DFT results

formula, symmetry, functional, C11 [GPa], C12 [GPa], C13 [GPa], C22 [GPa], C23 [GPa], C33 [GPa]
triclinic CaAs3, No. 2, r2SCAN, 105, 21.2, 21.3, 78.4, 24.7, 98.5
orthorhombic Al4CuPdSc2, No. 38, r2SCAN, 156, 97.8, 62.6, 204, 49.6, 212